First-principles data

monoclinic In2Cd3SnO8 [Cm, no. 8] by SevenNet-0 (machine-learned potential) -> unit-cell volume (28 atoms) 417.8 Å³, volume per atom 14.92 Å³
tetragonal carbon dioxide [P4_2/mnm, no. 136] by PBEsol -> unit cell volume (Z = 2) 53.86 Å³